Simulation summary

We ran BEEF-vdW on CoTi₂O₄ (space group Fd-3m) (remark: doubtful) and found that its density of states within about 0.4 eV of the Fermi energy is 0.610 states/eV per atom, its spin polarisation in the vicinity of the Fermi level is -73.03 % and its maximum atom-resolved spin moment is 2.251 μ_B.
We ran optB86b-vdW on the neutral Bᵢ defect in Ca₃Ir₄Ge₄ (space group I-43m) (cell size N_atoms = 33) and found that its density of states within about 0.4 eV of the Fermi energy is 0.340 states/eV per atom.
We ran DFT-LDA on Cu₂ZnSnS₂TeSe (space group Cm) and found that its density of states within about 0.4 eV of the Fermi energy is 0.134 states/eV per atom and its highest phonon frequency at q = 0 for the cell used in the calculation is 305.8 cm^-1.
We ran N12 on Nb2Co2In (space group P4/mbm) and found that its density of states within about 0.4 eV of the Fermi energy is 0.727 states/eV per atom.
When the Ba(Sr) defect in ordered Sr₀.₁₂₅Ca₀.₈₇₅ (space group Fm-3m) (1 out of 4) is calculated with HSE06 hybrid DFT, the density of states within about 0.4 eV of the Fermi energy is 0.947 states/eV per atom.
When pyrite-type SiP2 (space group Pa-3) is calculated with DFT-LDA, the density of states within about 0.4 eV of the Fermi energy is 0.129 states/eV per atom.
We ran DFT (PBEsol) on MgCrRh₄Ga₂ (space group P4/mmm) and found that its density of states within about 0.4 eV of the Fermi energy is 0.499 states/eV per atom, its modulus of rigidity (Hill average) is 95.95 GPa, its isotropic Young's modulus in the Voigt–Reuss–Hill (VRH) scheme is 247.7 GPa, its maximum atom-resolved spin moment is 2.401 μ_B, its Poisson's ratio (Voigt–Reuss–Hill average) is 0.290 and its polycrystalline longitudinal elastic wave velocity vl is 5.803 km s⁻¹.
We ran HSE06 hybrid DFT on LaB₂C (space group R-3m) and found that its density of states within about 0.4 eV of the Fermi energy is 0.227 states/eV per atom.
When VPt₆Pd (space group P4/mmm) is calculated with LAK, the density of states within about 0.4 eV of the Fermi energy is 1.009 states/eV per atom.
We ran HSE06 hybrid DFT on B11 TiAu and found that its density of states within about 0.4 eV of the Fermi energy is 0.377 states/eV per atom.
We ran DFT (PBEsol) on Pd₂CuAl (space group Fmmm) and found that its density of states within about 0.4 eV of the Fermi energy is 0.252 states/eV per atom.
We ran r2SCAN meta-GGA on MoZrSeTe₃ (space group P3m1) (applied [11-20]–[0001] shear of +0.75%) and found that its density of states within about 0.4 eV of the Fermi energy is 0.269 states/eV per atom.
When Cu substituting for Au (5-fold site) in La2IrAu3Ga4 (space group C222) (1 in 9) is calculated with DFT (PBEsol), the density of states within about 0.4 eV of the Fermi energy is 0.570 states/eV per atom.
When Fe8Ga2AlZn (space group P-1) is calculated with HSEsol, the density of states within about 0.4 eV of the Fermi energy is 0.297 states/eV per atom, the spin polarisation in the vicinity of the Fermi level is -20.08 %, the maximum atom-resolved spin moment is 2.838 μ_B and the mixing enthalpy with respect to C2/m Fe₄GaAl and C2/m Fe₄GaZn is -3.892 meV/atom.
We ran DFT (PBEsol) on Ca₂LuNi₇P₃ (space group I-4m2) and found that its density of states within about 0.4 eV of the Fermi energy is 0.486 states/eV per atom, its modulus of rigidity (Hill average) is 57.02 GPa, its isotropic Young's modulus in the Voigt–Reuss–Hill (VRH) scheme is 150.1 GPa, its single-crystal elastic constant C11 is 206.8 GPa, its single-crystal elastic constant C12 is 84.81 GPa and its single-crystal elastic constant C13 is 109.8 GPa.
We ran DFT (PBEsol) on the W(Ti) defect in HfTiTaPd (space group P4mm) (1 out of 8) and found that its density of states within about 0.4 eV of the Fermi energy is 0.890 states/eV per atom.
We ran vdW-DF on La substituting for Ba in Ba2SrGa (space group P4/mmm) (1 in 16) and found that its density of states within about 0.4 eV of the Fermi energy is 1.065 states/eV per atom.
We ran TM on Rb₂NaTa₃Se₉ (space group P-3m1) and found that its density of states within about 0.4 eV of the Fermi energy is 0.370 states/eV per atom.
We ran r2SCAN meta-GGA on Si₂Ge₃C (space group Imm2) and found that its density of states within about 0.4 eV of the Fermi energy is 0.036 states/eV per atom, its highest phonon frequency at q = 0 for the cell used in the calculation is 651.1 cm^-1 and its mixing enthalpy with respect to Imm2 Si₅C and Imm2 Ge₅C is 70.18 meV/atom.
When Ba2Sr7CaMg2 (space group I4mm) is calculated with r2SCAN meta-GGA, the density of states within about 0.4 eV of the Fermi energy is 1.219 states/eV per atom, the highest phonon frequency at q = 0 for the cell used in the calculation is 171.5 cm^-1 and the mixing enthalpy with respect to P4/mmm BaCa₄Mg and P4/mmm BaSr₄Mg is 2.08 meV/atom.
We ran DFT (PBEsol) on MgCr5Te8 (space group F-43m) and found that its density of states within about 0.4 eV of the Fermi energy is 0.277 states/eV per atom and its spin polarisation in the vicinity of the Fermi level is 89.61 %.
We ran HISS on Cr₂NiPtN (space group P4/mmm) and found that its density of states within about 0.4 eV of the Fermi energy is 0.352 states/eV per atom, its spin polarisation in the vicinity of the Fermi level is 11.24 % and its maximum atom-resolved spin moment is 3.144 μ_B.
We ran r2SCAN meta-GGA on BaFeO₃ (space group Pm-3m) and found that its density of states within about 0.4 eV of the Fermi energy is 0.170 states/eV per atom, its spin polarisation in the vicinity of the Fermi level is 19.53 % and its maximum atom-resolved spin moment is 3.381 μ_B.
We ran DFT (PBEsol) on ScMn2Ga4 (space group I4/mmm) and found that its density of states within about 0.4 eV of the Fermi energy is 0.584 states/eV per atom, its spin polarisation in the vicinity of the Fermi level is 5.81 % and its maximum atom-resolved spin moment is 2.047 μ_B.